Simulation summary

When Ba4GaO8Sb (space group Cmmm, #65) (T/K = 300) is calculated with DFT (r2SCAN), the median free path (heat carriers) is 37 nm, the median speed (heat carriers) is 2.5 km/s and the median lifetime (heat carriers) is 12 ps.